Computed values

At the HSE level, VAgSi$_{2}$ [P4/mmm] shows a lowest optical phonon at the zone centre (negative if imaginary) of -73.96 cm⁻¹.
According to GGA-PBEsol, Al2TaC3 [P-3m1] has a lowest optical phonon at the zone centre (negative if imaginary) of 69.81 cm⁻¹.
According to HSE, Sc$_{2}$PBi [P6$_{3}$/mmc] (at 1.5 GPa) has a lowest optical phonon at the zone centre (negative if imaginary) of 61.55 cm⁻¹.
According to GGA-PBEsol, TiWMoSi$_{6}$ [Fmm2] has a lowest optical phonon at the zone centre (negative if imaginary) of 136.6 cm⁻¹, an electron-phonon coupling constant λ of 0.255 and an electrons' mean free path at 300 K of 9.852 nm.
At the GAM level, SrIrAlO6 [P-31c] shows a lowest optical phonon at the zone centre (negative if imaginary) of 61.05 cm⁻¹.
At the PET-OMat-S (machine-learned potential) level, AuAg$_{2}$Sn [P4/mmm] shows a lowest optical phonon at the zone centre (negative if imaginary) of 57.64 cm⁻¹.
At the MACE-MPA-0 (machine-learned potential) level, MoZn5 [Cmmm] shows a lowest optical phonon at the zone centre (negative if imaginary) of 102.0 cm⁻¹.
At the PET-OMat-S (machine-learned potential) level, Nb$_{5}$VMo$_{2}$ [C2] ([100] axis strained uniaxially by -3%) shows a lowest optical phonon at the zone centre (negative if imaginary) of 142.8 cm⁻¹.
At the PET-OMat-S (machine-learned potential) level, W$_{2}$CoPt [Pmm2] shows a lowest optical phonon at the zone centre (negative if imaginary) of 81.26 cm⁻¹.
At the r²SCAN level, Rb$_{3}$YBr$_{6}$ [R$\bar{3}$] shows a lowest optical phonon at the zone centre (negative if imaginary) of 34.53 cm⁻¹, a mean electronic relative permittivity of 2.576, a long-wavelength refractive index (mean over directions) of 1.605 and a birefringence (extraordinary less ordinary index) of 0.012.
According to PET-OMat-S (machine-learned potential), ordered Ba$_{0.25}$Sr$_{0.75}$AuSb [C2/m] has a lowest optical phonon at the zone centre (negative if imaginary) of 32.36 cm⁻¹.
According to PET-OMat-S (machine-learned potential), MgTaPt$_{2}$ [P4/mmm] has a lowest optical phonon at the zone centre (negative if imaginary) of 85.86 cm⁻¹.
At the r²SCAN level, BaNi$_{3}$ [R$\bar{3}$m] (+2% strain along [0001], no Poisson relaxation) shows a lowest optical phonon at the zone centre (negative if imaginary) of 44.20 cm⁻¹.
According to BEEF-vdW, AuCuIn2S4 [I-4] has a lowest optical phonon at the zone centre (negative if imaginary) of -25.76 cm⁻¹.
At the GGA-PBEsol level, lithium calcium borate [P$\bar{1}$] shows a lowest optical phonon at the zone centre (negative if imaginary) of 108.8 cm⁻¹, a mean electronic relative permittivity of 2.917 and a long-wavelength refractive index (mean over directions) of 1.708.
According to HISS, Pd4GeSi [P4/mmm] has a lowest optical phonon at the zone centre (negative if imaginary) of 92.29 cm⁻¹.